1. MgCu2SiSe2S2 (space group C2), temp. 300 K: r2SCAN lattice thermal conductivity 4.5 W/(m K), isotopically pure lattice thermal conductivity 4.6 W/(m K), lattice thermal conductivity in 100 nm grains 2.0 W/(m K), lattice thermal diffusivity 2.5 mm²/s, isochoric heat capacity 1.84 MJ/(m³ K), heat capacity weighted anharmonic linewidth percent of frequency 2.8
2. MoWGaO6 (space group Pc): r2SCAN+U mean on site force constant (Ga) 242 N/m, mean on site force constant (W) 502 N/m, mean on site force constant (Mo) 424 N/m, mean on site force constant (O) 236 N/m
3. Pd2RuLa8C (space group P2/m): r2SCAN unscreened plasma energy of free electrons 1.96 eV, least unscreened plasma energy over polarisations 1.49 eV, lowest plasmon 10.55 eV, sunlight absorbed by an opaque piece 45 %, daylight through a 10 nm film 29 %, width of hyperbolic range 0.00 eV
4. PtWGe (space group Pnma), cell parameters taken from TiPtGe: HSE03+SOC calculated band gap 0.00 eV
5. PdCeRa2O6 (space group Fm-3m): r2SCAN calculated least direct gap 1.89 eV, calculated band gap with spin-orbit coupling 1.82 eV
6. In2MoSbO8 (space group Cmmm): M06-SX (remark: not the ground state) largest spin moment on one atom 0.905 μB
7. ZnCd2Te2Se (space group Cmc2_1): HSE06 calculated least direct gap 1.69 eV, calculated band gap with spin-orbit coupling 1.47 eV
8. NaKSi2O5 (space group P2_1/c): r2SCAN hole mass (at 4° from the normal to the ab plane) 3.4 m_e, hole mass (along b) 14 m_e, hole mass (at 4° from a) 16 m_e